AlSrH4I (C2/m); r²SCAN shifted to the HSE06 gap; photon energy at which the direct absorption coefficient reaches 1 μm⁻¹: 5.07 eV; calculated absorption onset energy minus bandgap: 0.65 eV; photon energy at which the direct absorption coefficient reaches 10 μm⁻¹: 5.30 eV; direct absorption coefficient at 589 nm: 0.00 per μm; photovoltaic efficiency limit of a 0.5 μm film from direct optical transitions: 0.0 %
Na5SbS4Cl2 (Amm2); r²SCAN+rVV10 shifted to the HSE06 gap; photon energy at which the direct absorption coefficient reaches 1 μm⁻¹: 3.71 eV; calculated absorption onset energy minus bandgap: 0.35 eV; photon energy at which the direct absorption coefficient reaches 10 μm⁻¹: 3.87 eV; direct absorption coefficient at 589 nm: 0.00 per μm; photovoltaic efficiency limit of a 0.5 μm film from direct optical transitions: 0.6 %
C16H16Br2O4S2 (C2/c); r²SCAN+rVV10 shifted to the HSE06 gap; photon energy at which the direct absorption coefficient reaches 1 μm⁻¹: 4.66 eV; calculated absorption onset energy minus bandgap: 0.02 eV; photon energy at which the direct absorption coefficient reaches 10 μm⁻¹: 4.69 eV; direct absorption coefficient at 589 nm: 0.00 per μm; photovoltaic efficiency limit of a 0.5 μm film from direct optical transitions: 0.0 %
K3Pm2TbS6 (C2/m); r²SCAN+rVV10 shifted to the HSE06 gap (remark: 4f levels left out); photon energy at which the direct absorption coefficient reaches 1 μm⁻¹: 3.71 eV; calculated absorption onset energy minus bandgap: 0.56 eV; photon energy at which the direct absorption coefficient reaches 10 μm⁻¹: 3.81 eV; direct absorption coefficient at 589 nm: 0.00 per μm; photovoltaic efficiency limit of a 0.5 μm film from direct optical transitions: 0.5 %
Y3Lu5O12 (I212121); r²SCAN shifted to the HSE06 gap; photon energy at which the direct absorption coefficient reaches 1 μm⁻¹: 5.59 eV; calculated absorption onset energy minus bandgap: 0.05 eV; photon energy at which the direct absorption coefficient reaches 10 μm⁻¹: 6.57 eV; direct absorption coefficient at 589 nm: 0.00 per μm; photovoltaic efficiency limit of a 0.5 μm film from direct optical transitions: 0.0 %
CsLaMnS3 (Cmcm); r²SCAN+rVV10 shifted to the HSE06 gap; photon energy at which the direct absorption coefficient reaches 1 μm⁻¹: 3.31 eV; calculated absorption onset energy minus bandgap: 0.24 eV; photon energy at which the direct absorption coefficient reaches 10 μm⁻¹: 3.75 eV; direct absorption coefficient at 589 nm: 0.00 per μm; photovoltaic efficiency limit of a 0.5 μm film from direct optical transitions: 2.1 %
HfLiKF6 (P-31c); r²SCAN shifted to the HSE06 gap; photon energy at which the direct absorption coefficient reaches 1 μm⁻¹: 9.90 eV; calculated absorption onset energy minus bandgap: 0.13 eV; photon energy at which the direct absorption coefficient reaches 10 μm⁻¹: 10.13 eV; direct absorption coefficient at 589 nm: 0.00 per μm; photovoltaic efficiency limit of a 0.5 μm film from direct optical transitions: 0.0 %
AgLi3Br4 (Pmn21); r²SCAN+rVV10 shifted to the HSE06 gap; photon energy at which the direct absorption coefficient reaches 1 μm⁻¹: 4.77 eV; calculated absorption onset energy minus bandgap: 0.08 eV; photon energy at which the direct absorption coefficient reaches 10 μm⁻¹: 5.70 eV; direct absorption coefficient at 589 nm: 0.00 per μm; photovoltaic efficiency limit of a 0.5 μm film from direct optical transitions: 0.0 %
Cs5AtCl4 (I4/m); r²SCAN shifted to the HSE06 gap with spin–orbit coupling; photon energy at which the direct absorption coefficient reaches 1 μm⁻¹: 4.32 eV; calculated absorption onset energy minus bandgap: 0.23 eV; photon energy at which the direct absorption coefficient reaches 10 μm⁻¹: 5.29 eV; direct absorption coefficient at 589 nm: 0.00 per μm; photovoltaic efficiency limit of a 0.5 μm film from direct optical transitions: 0.0 %
RaCs6Br8 (R-3); r²SCAN+rVV10 shifted to the HSE06 gap; photon energy at which the direct absorption coefficient reaches 1 μm⁻¹: 5.35 eV; calculated absorption onset energy minus bandgap: 0.07 eV; photon energy at which the direct absorption coefficient reaches 10 μm⁻¹: 6.09 eV; direct absorption coefficient at 589 nm: 0.00 per μm; photovoltaic efficiency limit of a 0.5 μm film from direct optical transitions: 0.0 %
Ba3SrO4 (Cmmm); r²SCAN shifted to the HSE06 gap; photon energy at which the direct absorption coefficient reaches 1 μm⁻¹: 3.71 eV; calculated absorption onset energy minus bandgap: 0.32 eV; photon energy at which the direct absorption coefficient reaches 10 μm⁻¹: 4.91 eV; direct absorption coefficient at 589 nm: 0.00 per μm; photovoltaic efficiency limit of a 0.5 μm film from direct optical transitions: 0.7 %
C3H12F3N (Pnma); r²SCAN+rVV10 shifted to the HSE06 gap; photon energy at which the direct absorption coefficient reaches 1 μm⁻¹: 9.77 eV; calculated absorption onset energy minus bandgap: 0.30 eV; photon energy at which the direct absorption coefficient reaches 10 μm⁻¹: 10.15 eV; direct absorption coefficient at 589 nm: 0.00 per μm; photovoltaic efficiency limit of a 0.5 μm film from direct optical transitions: 0.0 %
C16H30CrO4P2 (P-1); r²SCAN+rVV10 shifted to the HSE06 gap; photon energy at which the direct absorption coefficient reaches 1 μm⁻¹: 4.37 eV; calculated absorption onset energy minus bandgap: 0.00 eV; photon energy at which the direct absorption coefficient reaches 10 μm⁻¹: 4.41 eV; direct absorption coefficient at 589 nm: 0.00 per μm; photovoltaic efficiency limit of a 0.5 μm film from direct optical transitions: 0.0 %
PbRb4O4 (P-1); r²SCAN shifted to the HSE06 gap; photon energy at which the direct absorption coefficient reaches 1 μm⁻¹: 3.25 eV; calculated absorption onset energy minus bandgap: 0.12 eV; photon energy at which the direct absorption coefficient reaches 10 μm⁻¹: 3.64 eV; direct absorption coefficient at 589 nm: 0.00 per μm; photovoltaic efficiency limit of a 0.5 μm film from direct optical transitions: 2.4 %
Np3PaRb2O12 (P1); r²SCAN shifted to the HSE06 gap; photon energy at which the direct absorption coefficient reaches 1 μm⁻¹: 3.27 eV; calculated absorption onset energy minus bandgap: 0.11 eV; photon energy at which the direct absorption coefficient reaches 10 μm⁻¹: 4.78 eV; direct absorption coefficient at 589 nm: 0.00 per μm; photovoltaic efficiency limit of a 0.5 μm film from direct optical transitions: 2.1 %
NaAtO3 (Pnma); r²SCAN shifted to the HSE06 gap with spin–orbit coupling; photon energy at which the direct absorption coefficient reaches 1 μm⁻¹: 4.32 eV; calculated absorption onset energy minus bandgap: 0.12 eV; photon energy at which the direct absorption coefficient reaches 10 μm⁻¹: 4.44 eV; direct absorption coefficient at 589 nm: 0.00 per μm; photovoltaic efficiency limit of a 0.5 μm film from direct optical transitions: 0.0 %